First-principles data

Q: What does r2SCAN+rVV10 shifted to the HSE06 gap give for C3H5N5 in #14?
A: The n(589 nm) at 18° from the a axis is 1.56, the b-axis refractive index at 589 nm is 1.81 and the RI at 589 nm (39° from the c axis) is 1.82.

Task: estimate the r2SCAN+rVV10 shifted to the HSE06 gap result for Na2RaCl4 in #63.
Answer: index of refraction for a-polarized light (589 nm) 1.71, b-axis refractive index at 589 nm 1.69 and index of refraction along c at a wavelength of 589 nm 1.69